With DFT-r2SCAN, we obtain for tetragonal Zr2Ag3 [No. 129] a formation energy relative to the convex hull of 15 meV/atom, a cohesive energy of 4.08 eV atom⁻¹, a density of states at the Fermi level of 0.31 per eV per atom, a bare linear specific-heat coefficient γ_b of 3.70 mJ/(mol K²) and a volumetric mass density of 8.69 g/cm³. Calculations on Ni15PtZn4 [P4/mmm] with DFT-r2SCAN yield a formation energy relative to the convex hull of 41 meV/atom, a cohesive energy of 4.17 eV atom⁻¹, a density of states at the Fermi level of 0.78 per eV per atom, a bare linear specific-heat coefficient γ_b of 36.6 mJ/(mol K²), a volumetric mass density of 9.93 g/cm³ and a DFT+SOC formation energy of -0.101 eV atom⁻¹. Calculations on C16 Zr2Ni [I4/mcm] with DFT-r2SCAN yield a formation energy relative to the convex hull of 0.0 meV/atom, a cohesive energy of 5.65 eV atom⁻¹, a density of states at the Fermi level of 0.94 per eV per atom, a bare linear specific-heat coefficient γ_b of 6.69 mJ/(mol K²) and a volumetric mass density of 7.29 g/cm³. When Zr2Ni (I4/mcm) is measured, the Sommerfeld coefficient is 14.55 mJ/(mol K²) (CuAl2 type) and the density is 7.234 g/cm³ (single crystal, 293 K). Calculations on Pa2H2SeS [P-3m1] with DFT-r2SCAN yield a formation energy relative to the convex hull of 0.0 meV/atom, a cohesive energy of 5.05 eV atom⁻¹, a density of states at the Fermi level of 0.63 per eV per atom, a bare linear specific-heat coefficient γ_b of 9.00 mJ/(mol K²), a volumetric mass density of 9.67 g/cm³ and a DFT+SOC formation energy of -1.229 eV atom⁻¹.